DFT results

Within DFT-HSE06, CsNaTiO3 (space group Cmcm, #63) is found to have a calculated VBM–CBM gap of 5.24 eV.
Within DFT-PBEsol, V6Ni16Si7 G-phase is found to have a volumetric mass density of 7.34 g/cc and a density of states at the Fermi level of 0.79 per eV per atom.